{"formula": "Cd2(SO4)(OH)2", "sg": "C2/c", "case": "interstitial Cd", "xc": "HSE06 hybrid DFT", "remark": "further charges may be stable", "transition level above valence band (+2/0) [eV]": 3.60, "transition level below conduction band (+2/0) [eV]": 0.97}
{"formula": "1T-PtS2", "sg": "P-3m1", "case": "interstitial Li", "xc": "r²SCAN+rVV10 with HSE06 band edges", "transition level above valence band (+1/0) [eV]": 1.20, "transition level below conduction band (+1/0) [eV]": 0.02}
{"formula": "α-silver gallate", "case": "point defect O_i", "xc": "HSE06 hybrid DFT", "transition level above valence band (+1/0) [eV]": 0.40, "transition level below conduction band (+1/0) [eV]": 1.62, "transition level above valence band (0/-1) [eV]": 1.62, "transition level below conduction band (0/-1) [eV]": 0.40, "transition level above valence band (-1/-2) [eV]": 1.83, "transition level below conduction band (-1/-2) [eV]": 0.19}
{"formula": "GaK6Na3Sb4", "sg": "P63/mmc, hexagonal", "case": "point defect K_Na", "xc": "r²SCAN+rVV10 with HSE06 band edges", "transition level above valence band (+1/0) [eV]": 0.08, "transition level below conduction band (+1/0) [eV]": 1.30}
{"formula": "bixbyite diindium trioxide", "case": "Vac_In-Si_In pair", "xc": "HSE06 hybrid DFT", "remark": "the host may rearrange around Si_In–v_In(+3); the host may rearrange around Si_In–v_In(+2)", "transition level above valence band (+3/+2) [eV]": 0.32, "transition level below conduction band (+3/+2) [eV]": 2.28}
{"formula": "non-crystalline HfO (atomic ratio Hf:O = 33.3:66.7)", "case": "point defect Si_Hf, ⟨…⟩ over sites", "xc": "r2SCAN meta-GGA", "remark": "the same calculation in HSE06 failed its lab check; a learned potential made the glass", "transition level above valence band (+1/0) [eV]": 0.29, "transition level above valence band (0/-1) [eV]": 4.16, "transition level above valence band (-1/-2) [eV]": 3.65, "transition level above valence band (0/-2) [eV]": 3.90}
{"formula": "Cd2HgMgS4", "sg": "I-42m, tetragonal", "case": "point defect H_i", "xc": "r²SCAN+rVV10 with HSE06 band edges", "remark": "further charges may be stable", "transition level above valence band (+1/-1) [eV]": 2.14, "transition level below conduction band (+1/-1) [eV]": 0.08}
{"formula": "ZrSiO4", "sg": "I41/amd", "case": "interstitial Si", "xc": "HSE06 hybrid DFT", "transition level above valence band (+4/+2) [eV]": 4.15, "transition level below conduction band (+4/+2) [eV]": 2.29, "transition level above valence band (+2/0) [eV]": 4.72, "transition level below conduction band (+2/0) [eV]": 1.72, "transition level above valence band (0/-2) [eV]": 5.35, "transition level below conduction band (0/-2) [eV]": 1.09}
{"formula": "cubic gallium(III) antimonide", "case": "point defect Ga_Sb", "xc": "HSE06 hybrid DFT", "remark": "Ga_Sb(0) may not be converged; Ga_Sb(-1) may not be converged", "transition level above valence band (0/-1) [eV]": 0.09, "transition level below conduction band (0/-1) [eV]": 0.67}
{"formula": "CdGa4Sb4Se", "sg": "R3m", "case": "N on Se's site", "xc": "r²SCAN+rVV10 with HSE06 band edges", "transition level above valence band (0/-1) [eV]": 0.03, "transition level below conduction band (0/-1) [eV]": 0.77}
{"formula": "CaMg3N4Si", "sg": "I41/a, tetragonal", "case": "point defect Li_Mg, Wyckoff position 16f (0.02, 0.09, 0.06)", "xc": "HSE06 hybrid DFT", "remark": "further charges may be stable", "transition level above valence band (0/-1) [eV]": 0.58, "transition level below conduction band (0/-1) [eV]": 3.12}
{"formula": "Ba2Si", "sg": "Pnma", "case": "Y on Ba's site, site 4c at 0.15 0.25 0.58", "xc": "r²SCAN with HSE06 band edges", "remark": "further charges may be stable", "transition level above valence band (+1/0) [eV]": 0.30, "transition level below conduction band (+1/0) [eV]": 0.00}
{"formula": "polar orthorhombic zirconium(IV) oxide", "case": "point defect Ti_Zr", "xc": "HSE06 hybrid DFT", "transition level above valence band (+2/0) [eV]": 1.02, "transition level below conduction band (+2/0) [eV]": 4.48, "transition level above valence band (0/-1) [eV]": 3.66, "transition level below conduction band (0/-1) [eV]": 1.84, "transition level above valence band (-1/-2) [eV]": 4.92, "transition level below conduction band (-1/-2) [eV]": 0.58}
{"formula": "zinc-blende GaAs", "sg": "F-43m", "case": "B on Ga's site next to S on As's site", "xc": "r2SCAN meta-GGA", "transition level above valence band (+1/0) [eV]": 0.88}
{"formula": "Au3Bi4La3", "sg": "I-43d, cubic", "case": "point defect Ba_Au", "xc": "r²SCAN+rVV10 with HSE06 band edges", "transition level above valence band (+1/0) [eV]": 0.77, "transition level below conduction band (+1/0) [eV]": 0.00}
{"formula": "SSe3Sr4", "sg": "P4/mmm, tetragonal", "case": "point defect Cr_Sr, 2h site at (0.5, 0.5, 0.25)", "xc": "HSE06 hybrid DFT", "transition level above valence band (+1/0) [eV]": 1.06, "transition level below conduction band (+1/0) [eV]": 2.04, "transition level above valence band (0/-1) [eV]": 2.46, "transition level below conduction band (0/-1) [eV]": 0.64}